{"formula": "Cr4Mn2Zn3C3", "sg": "C2/c, no. 15", "xc": "DFT (r2SCAN)", "E_above_hull [meV atom⁻¹]": 50, "cohesive energy per atom [eV per atom]": 3.99, "density of states at the Fermi energy [per eV per atom]": 0.45, "bare Sommerfeld coefficient [mJ/(mol K²)]": 12.8, "mass density [g/cc]": 6.50}
{"formula": "Ca2Pt3O8", "sg": "C2/m, no. 12", "xc": "DFT (r2SCAN)", "isochoric molar heat capacity at 50 K [J/(mol K)]": 34, "isochoric molar heat capacity at 100 K [J/(mol K)]": 92, "isochoric molar heat capacity at 200 K [J/(mol K)]": 186, "isochoric molar heat capacity at 298 K [J/(mol K)]": 242, "isochoric molar heat capacity at 600 K [J/(mol K)]": 299, "isochoric molar heat capacity at 1000 K [J/(mol K)]": 315}
{"formula": "Y2Ni2CGe2", "sg": "C2/m, no. 12", "xc": "PBEsol+DMFT", "γ [mJ/(mol K²)]": 11.669}
{"formula": "Ba2ScZrO6", "sg": "Fm-3m, no. 225", "xc": "DFT (r2SCAN)", "lowest zone-center optical phonon frequency (negative if imaginary) [cm^-1]": 77.35, "mean linear thermal expansivity at 300 K [×10⁻⁶ K⁻¹]": 7.340, "Grüneisen constant γ at 300 K": 1.290, "constant-pressure heat capacity at 300 K [J/(mol K)]": 218.2, "S(298.15 K) [J/(mol K)]": 262.9}
{"formula": "WCoPt2", "sg": "I4/mmm", "xc": "DFT (r2SCAN)", "E_above_hull [meV atom⁻¹]": 105, "cohesive energy per atom [eV per atom]": 6.17, "density of states at the Fermi energy [per eV per atom]": 0.80, "bare Sommerfeld coefficient [mJ/(mol K²)]": 7.52, "mass density [g/cc]": 18.46, "ΔEf with SOC [eV per atom]": -0.144}
{"formula": "Mg3GaN", "sg": "Pm-3m", "xc": "r2SCAN, harmonic, at constant volume", "r2SCAN harmonic phonon heat capacity at 298 K [J/(mol K)]": 107.5}
{"formula": "PdVO4", "sg": "I41md, no. 109", "xc": "DFT (r2SCAN)", "vibrational contribution to the entropy at 50 K [J/(mol K)]": 4.2, "vibrational contribution to the entropy at 100 K [J/(mol K)]": 19.2, "vibrational contribution to the entropy at 200 K [J/(mol K)]": 60.0, "vibrational contribution to the entropy at 298 K [J/(mol K)]": 99.0, "vibrational contribution to the entropy at 600 K [J/(mol K)]": 186.6, "vibrational contribution to the entropy at 1000 K [J/(mol K)]": 259.2}
{"formula": "AgAu4", "sg": "C2/m", "xc": "DFT (r2SCAN)", "E_above_hull [meV atom⁻¹]": 9, "cohesive energy per atom [eV per atom]": 3.35, "density of states at the Fermi energy [per eV per atom]": 0.25, "bare Sommerfeld coefficient [mJ/(mol K²)]": 2.95, "mass density [g/cc]": 17.02, "ΔEf with SOC [eV per atom]": -0.038}
{"formula": "YAlTeO6", "sg": "P312, no. 149", "xc": "a learned potential, quasi-harmonic to first order, at constant pressure, without any electrons' part, on a structure that the potential relaxed and DFT didn't", "MLIP-predicted specific heat at constant pressure at 300 K [J/(mol K)]": 156.6}
{"formula": "SrZnP", "sg": "Pnma, no. 62", "xc": "DFT (r2SCAN)", "E_above_hull [meV atom⁻¹]": 124, "cohesive energy per atom [eV per atom]": 3.04, "density of states at the Fermi energy [per eV per atom]": 0.38, "bare Sommerfeld coefficient [mJ/(mol K²)]": 2.67, "mass density [g/cc]": 4.17}
{"formula": "LuTiSi", "sg": "P4/nmm, no. 129", "xc": "PBEsol+DMFT", "γ [mJ/(mol K²)]": 6.615}
{"formula": "La3B2N3", "sg": "P2/m, no. 10", "xc": "DFT (r2SCAN)", "E_above_hull [meV atom⁻¹]": 30, "cohesive energy per atom [eV per atom]": 6.14, "density of states at the Fermi energy [per eV per atom]": 0.20, "bare Sommerfeld coefficient [mJ/(mol K²)]": 3.84, "mass density [g/cc]": 6.31}
{"formula": "YAu3Al2", "sg": "Cmmm, no. 65", "xc": "DFT (r2SCAN)", "E_above_hull [meV atom⁻¹]": 43, "cohesive energy per atom [eV per atom]": 4.27, "density of states at the Fermi energy [per eV per atom]": 0.35, "bare Sommerfeld coefficient [mJ/(mol K²)]": 4.98, "mass density [g/cc]": 10.81, "ΔEf with SOC [eV per atom]": -0.699}
{"formula": "GdF3", "sg": "Pnma, no. 62", "experiment": "heat capacity = 88.4 J/(mol K) (298.15 K)", "xc": "DFT (r2SCAN)", "isochoric molar heat capacity at 50 K [J/(mol K)]": 14.4, "isochoric molar heat capacity at 100 K [J/(mol K)]": 42.4, "isochoric molar heat capacity at 200 K [J/(mol K)]": 74.8, "isochoric molar heat capacity at 298 K [J/(mol K)]": 86.8, "isochoric molar heat capacity at 600 K [J/(mol K)]": 96.4, "isochoric molar heat capacity at 1000 K [J/(mol K)]": 98.4}
{"formula": "NiRhTaO6", "sg": "P42nm, no. 102", "xc": "r2SCAN+U", "vibrational contribution to the entropy at 50 K [J/(mol K)]": 9.9, "vibrational contribution to the entropy at 100 K [J/(mol K)]": 37.8, "vibrational contribution to the entropy at 200 K [J/(mol K)]": 103.5, "vibrational contribution to the entropy at 298 K [J/(mol K)]": 163.8, "vibrational contribution to the entropy at 600 K [J/(mol K)]": 297.0, "vibrational contribution to the entropy at 1000 K [J/(mol K)]": 405.9}
{"formula": "Co2TlSe2 (101)", "sg": "I4/mmm, no. 139", "case": "3.6-Å-thick slab", "xc": "PBEsol+DMFT", "γ [mJ/(mol K²)]": 27.815}